First-principles data

## tetragonal Fe₄Au (I4/m)
r2SCAN with spin–orbit coupling results
magnetic anisotropy energy density: -5.84 MJ/m³
MCA energy: -0.60 meV per magnetic atom
spin magnetization: 2.05 T

## In₀.₇₅La₁.₂₅O₃ (Ia3̄), configurationally random alloy
HSE06 results
remark: The cell didn't keep the structure that is given, since its atoms moved up to 0.9 Å from their sites, so its values are those of a distorted form
calculated band gap in the presence of spin-orbit coupling: 3.85 eV

## rhombohedral B (112̄0) contacted by α-Pt₂Si (112)
r2SCAN+rVV10 with HSE06 band edges results
remark: this method failed a lab check: a barrier's change between two metals on one substrate
n-type barrier height: 2.25 eV
p-type barrier height: -0.19 eV

## PuHI2 (R3m)
r2SCAN+rVV10 results
elastic tensor component C11: 78.5 GPa
elastic tensor component C12: 17.1 GPa
elastic tensor component C13: 7.0 GPa
elastic tensor component C33: 32.3 GPa
elastic tensor component C44: 7.4 GPa
elastic tensor component C14: 1.6 GPa

## fcc Rh (100) on a cubic ScAs (100) substrate
r2SCAN+rVV10 results
work per unit area to separate the interface into two free surfaces: 3.99 J m-2
shortest nearest-neighbour distance across the interface: 2.53 Å
contact potential: 0.826 eV

## monoclinic MnGaCl₅ (C2/c)
r2SCAN+U+rVV10 results
net spin moment: 0.0 Bohr magnetons per atom

## hexagonal Rb₆MnSe₄ (P6₃mc)
r2SCAN+rVV10 results
formation energy: -1.3 eV atom⁻¹

## rhombohedral Cs₂BaV₂O₇ (R3̄m)
r²SCAN results
energy above the ground-state hull: 45 meV atom⁻¹
energy of cohesion: 5.42 eV atom⁻¹
mass density: 3.60 g/cm3